Within PBEsol, wurtzite SiGe is found to have a volume of the unit cell of 85.68 Å³, a number of formula units Z of 2 and a volume per atom of 21.42 Å³.

Within PBE, SnRuBa2O6 (Fm-3m, #225) is found to have a volume of the unit cell of 564.1 Å³, a number of formula units Z of 4 and a volume per atom of 14.10 Å³.

VO2 (Pmn2_1, #31) was studied in r2SCAN+U, where its volume of the unit cell equals 59.22 Å³ and its number of formula units Z equals 2.

CoLuF6 (P-1, #2) was studied in r2SCAN+U, where its volume of the unit cell (Z = 1) equals 115.0 Å³.

Li2AmSiO4 (I-42m) was studied in r²SCAN, where its volume of the unit cell (Z = 2) equals 179.4 Å³.

NiBaF5 (C2/m, #12) was studied in r2SCAN+U, where its volume of the unit cell (14 atoms) equals 190.1 Å³ and its volume per atom equals 13.58 Å³.

Within r²SCAN, Fe2MgSiN4 (Pmn2_1, #31) is found to have a volume of the unit cell of 176.0 Å³ and a number of atoms in the cell of 16.

Within rev-vdW-DF2, B2 VRu (Pm-3m) is found to have a volume of the unit cell (2 atoms) of 26.66 Å³.

Within r2SCANh, InHfPd2 (Fm-3m, #225) is found to have a volume of the unit cell of 279.2 Å³, a number of formula units Z of 4 and a volume per atom of 17.45 Å³.

Within PBE, Al4SbAs3 (P-43m, #215) is found to have a volume of the unit cell of 200.9 Å³ and a number of formula units Z of 1.

Au8PdMg2 (C2/m, #12) was studied in SevenNet-l3i5 (machine-learned potential), where its volume of the unit cell (Z = 2) equals 387.9 Å³ and its volume per atom equals 17.63 Å³.

Within r²SCAN, ZnIrTi (P-3m1, #164) is found to have a volume of the unit cell of 87.18 Å³ and a number of formula units Z of 2.